Simulation summary

Sc4SbS3 (space group P63/mmc, #194) was studied in r2SCAN, where its cell volume per atom equals 19.4 A^3/atom.